Calculated properties

We ran vdW-DF-cx on antiperovskite La3InN (Pm-3m) and found that its unit cell volume (Z = 1) is 131.0 Å³ and its volume per atom is 26.20 Å³. When KNa<sub>2</sub>PS<sub>4</sub> (I-42m) is calculated with LDA, the unit cell volume is 370.1 Å³, the number of atoms in the cell is 16 and the volume per atom is 23.13 Å³.